Simulation summary

Formula & Symmetry & Theory & Result \\
\hline
PdAu3Sn6 & P3m1 & SevenNet-0 (machine-learned potential) & bulk modulus 64 GPa \\
delta-dinickel silicide & - & revTPSS & elastic modulus C$_{33}$ 379 GPa; elastic modulus C$_{44}$ 70.2 GPa; elastic modulus C$_{66}$ 77.0 GPa \\